Calculated properties

Crystal	Space group	System	Theory	Remark	Result
WMoS₄	P3̄m1	temp. 300 K	r2SCAN+rVV10	-	a-axis lattice thermal conductivity 150 W/m-K; κL,b 150 W/m-K; κL,c 1.3 W/m-K
SrAu₂MgSn	I4̄m2	-	vdW-DF2	-	formation energy per atom -0.67 eV per atom
Bi₂Si₃O₉	P6₃/m	interstitial H atom, under the most favorable growth conditions for the defect	r2SCAN with HSE06 band edges	-	defect formation enthalpy with the Fermi energy at midgap 0.89 eV
Ca₂Bi₂(PO₄)₃Cl	P1	-	r2SCAN+rVV10	-	density 4.72 g/cc; signed distance to the hull of all other phases (positive above) 49 meV atom⁻¹; cohesive energy per atom 5.29 eV per atom
La₂AgAu₄Al₃	P4̄m2	-	r2SCAN	-	orbital-resolved DOS at EF for La 5d (eV⁻¹ per La atom) 0.99; orbital-resolved DOS at EF for La 4f (eV⁻¹ per La atom) 0.097; orbital-resolved DOS at EF for Ag 4d (eV⁻¹ per Ag atom) 0.073; orbital-resolved DOS at EF for Au 5d (eV⁻¹ per Au atom) 0.099; orbital-resolved DOS at EF for Al 3p (eV⁻¹ per Al atom) 0.63
Ba₂SrTe₃	Immm	-	r2SCAN+rVV10	-	size of the Sr NMR quadrupolar coupling CQ 10.7 MHz; frequency of the uppermost Sr NQR line 1.75 MHz
baddeleyite (zirconia)	-	H–N complex (Hᵢ–N(O))	HSE06	N_O–H_i(+5) may not be converged	E(5+/2+) - E_VBM 1.22 eV; E_CBM - E(5+/2+) 3.99 eV
Ba3Si2P4	C2/c	-	r2SCAN+rVV10	-	elastic constant C46 2.7 GPa